First-principles data

Calculations on MgRhIn [#131] with r2SCAN yield an energy above hull of 0.0 meV/atom, a cohesive energy of 3.70 eV/atom, a states at Fermi level of 0.31 per eV per atom, an unenhanced Sommerfeld coefficient of 2.22 mJ/(mol K²) and a density of 6.63 g/cm³. With r2SCAN, we obtain for CrFe11Si4 [R-3m] an energy above hull of 44 meV/atom, a cohesive energy of 4.76 eV/atom, a states at Fermi level of 0.61 per eV per atom, an unenhanced Sommerfeld coefficient of 23.0 mJ/(mol K²) and a density of 7.28 g/cm³. With r2SCAN, we obtain for MoNi6Au [#123] an energy above hull of 47 meV/atom, a cohesive energy of 4.60 eV/atom, a states at Fermi level of 0.45 per eV per atom, an unenhanced Sommerfeld coefficient of 8.40 mJ/(mol K²), a density of 11.28 g/cm³ and a formation energy with spin-orbit coupling of 0.011 eV/atom. Calculations on Au2GaSb [#160] with r2SCAN yield an energy above hull of 69 meV/atom, a cohesive energy of 3.13 eV/atom, a states at Fermi level of 0.34 per eV per atom, an unenhanced Sommerfeld coefficient of 3.20 mJ/(mol K²), a density of 11.39 g/cm³ and a formation energy with spin-orbit coupling of -0.074 eV/atom.